1. Ca$_2$RuH$_6$ (No. 225): r2SCAN meta-GGA V/N 10.3 Å3/atom
2. Sc$_3$Pd$_4$Sn$_4$ (No. 71): r2SCAN meta-GGA EFG V$_{zz}$ (Pd) -3.21 ×10²¹ V/m², EFG asymmetry (Pd) 0.09, magnitude of the Pd quadrupole coupling constant 51.3 MHz, maximum palladium nuclear quadrupole resonance (NQR) frequency 15.4 MHz